Within r²SCAN with HSE06 band edges, TiSi on Si(111), with segregated F (remark: this method failed its lab check) is found to have an E<sub>c</sub> − E<sub>F</sub> at the interface of 0.44 eV and an E<sub>F</sub> − E<sub>v</sub> at the interface of 0.68 eV.

ordered Hf<sub>0.2</sub>Ti<sub>0.8</sub>In (space group P4/mmm) was studied in r²SCAN, where its maximum spin moment within an atomic sphere equals 0.88 μB.

Rb<sub>2</sub>CeNp<sub>2</sub>S<sub>6</sub> (space group C2/m) was studied in r²SCAN+rVV10, where its m<sub>e</sub>* equals 1.80 m_0.

Within r²SCAN + SOC, holes in BaSe2 (space group C2/c) (remark: The undoped crystal's own electrons and holes change the coefficient by 10 μV/K or more up to 10¹⁹ per cm³ at 900 K, and the second set's often at heavier doping and lower temperature too. Those values, of which some even have their sign reversed, hang on the gap, and on giving electrons and holes the same relaxation time. r2SCAN usually makes a gap too narrow. HSE06 gives these bands a gap of 1.58 eV) is found to have a largest ratio of power factor to scattering time at 900 K of 34 ×10¹⁰ W/(m K² s).

Within r²SCAN, Hg2In3 (space group R-3m) is found to have a D<sub>calc</sub> of 9.55 g/cm^3, an E<sub>compound</sub> − E<sub>competing</sub> phases of 0 meV/atom, a cohesive energy of the solid of 1.64 eV atom⁻¹ and a DOS at the Fermi level of 0.39 per eV per atom.

C<sub>8</sub>H<sub>12</sub>CuN<sub>6</sub>O<sub>4</sub> (space group P-1) was studied in r²SCAN+rVV10, where its μ_0M_s equals 0.040 T.

Within HSE06 + SOC, electrons in Ba<sub>2</sub>P<sub>2</sub>S<sub>6</sub> (space group P2<sub>1</sub>/c) is found to have a Seebeck coefficient α for a doping density of 1e+18/cm³ at 300 K of -661 uV/K, a Seebeck coefficient α for a doping density of 1e+19/cm³ at 300 K of -463 uV/K, a Seebeck coefficient α for a doping density of 1e+20/cm³ at 300 K of -264 uV/K and a Seebeck coefficient α for a doping density of 1e+21/cm³ at 300 K of -74 uV/K.

Within MACE-MPA-0 (machine-learned potential), ordered TaMo<sub>0.5</sub>W<sub>1.5</sub> (space group Cmmm) is found to have a lowest optical-branch frequency at the BZ center (negative for an imaginary mode) of 59.22 cm^-1.

Ni4Al3 (space group I4/mmm) was studied in GGA-PBEsol, where its density of states within about 0.2 eV of the Fermi energy equals 0.617 states/eV per atom.

Within r²SCAN, Ta<sub>3</sub>Mn<sub>7</sub>FeAl (space group P3m1) is found to have a lattice parameter a of 4.830 angstrom, a unit-cell parameter c of 7.769 angstrom, a D<sub>calc</sub> of 10.69 g/cm^3 and a mean distance to the closest neighbouring atom of 2.518 angstrom.

LaZrCu<sub>10</sub> (space group Pmmm) was studied in r²SCAN, where its ω<sub>p</sub> equals 4.19 eV, its rms Fermi velocity ⟨v_F²⟩^(1/2) equals 3.73 ×10⁵ m/s, its product of electrical resistivity ρ and carrier mean free path λ equals 11.4 ×10⁻¹⁶ Ω m², its minimum plasma frequency equals 3.48 eV, its largest intraband plasma frequency equals 5.24 eV and its ρ × λ (best axis) equals 7.83 ×10⁻¹⁶ Ω m².

Within r²SCAN+rVV10, Y4PTe3 (space group Cmmm) (remark: metallic, and in good metals electrons carry most of the heat) is found to have a bulk modulus divided by modulus of rigidity of 1.71, a longitudinal wave speed c<sub>L</sub> of 4.64 km/s, a S-wave velocity V<sub>S</sub> of 2.66 km/s, a Debye sound velocity v<sub>D</sub> of 2.95 km/s, a Θ<sub>D</sub> of 291 K and a κ<sub>min</sub> of 0.61 W/mK.

Within r²SCAN, the SrInTaO<sub>5</sub>(110) surface (space group C2/c) (terminated by O over SrIn, O and O) is found to have a filled surface-state level above E<sub>v</sub> of 0.21 eV and a half the trace of the surface stress tensor (tensile positive) of 0.2 N/m.

Mn<sub>2</sub>RhS<sub>4</sub> (space group Imma) was studied in r²SCAN + SOC, where its MAE density equals 0.35 MJ/m³ and its magnetocrystalline anisotropy (MCA) equals 0.14 meV per magnetic atom.

Within GGA-PBEsol, YLuV<sub>2</sub>O<sub>8</sub> (space group I-4) is found to have a m<sub>e</sub>* of 2.47 m_0.

Within r²SCAN, LaTeF (space group P6<sub>3</sub>/mmc) (T = 300 K) is found to have a lattice component of thermal conductivity (κ<sub>l</sub>) of 4.6 W/mK, a phonon thermal conductivity of the isotopically pure crystal of 4.7 W/mK, a phonon thermal conductivity κ<sub>ph</sub> in grains of size 100 nm of 3.5 W/mK, a phonon thermal diffusivity of 2.9 mm²/s, an isochoric volumetric heat capacity of 1.62 MJ/(m³ K) and an anharmonic phonon linewidth as a percentage of phonon frequency (weighted by heat capacity) of 1.6.